Task: estimate the PBEsol result for NaCdP (P6₃mc).
Answer: unit-cell volume (6 atoms) 150.2 Å³

Q: What does r2SCAN give for Lu₃Y₃MoSb₂ (P6̄2m)?
A: The volume of the unit cell is 242.2 Å³ and the number of formula units Z is 1.

Task: estimate the r²SCAN+rVV10 result for Cs₃Rb(TeO₃)₂ (P321).
Answer: unit cell volume 297.4 Å³, number of formula units Z 1 and volume per atom 24.78 Å³

Task: estimate the r2SCAN result for Pr2SbO5F (P21/c).
Answer: conventional cell volume (Z = 4) 474.5 Å³ and volume per atom 13.18 Å³

Q: What does LDA give for YNbSe4 (P-6m2)?
A: The cell volume is 138.0 Å³ and the number of formula units Z is 1.

Q: What does SevenNet-l3i5 (machine-learned potential) give for ScAlIn (F-43m)?
A: The unit cell volume (12 atoms) is 287.7 Å³.

Task: estimate the optB88-vdW result for Au₂SnIn (Fm3̄m).
Answer: unit cell volume (16 atoms) 354.9 Å³

Task: estimate the PET-OMat-S (machine-learned potential) result for ordered GaSb₀.₂₅As₀.₅P₀.₂₅ (P4̄2m).
Answer: unit cell volume 196.4 Å³ and number of atoms in the cell 8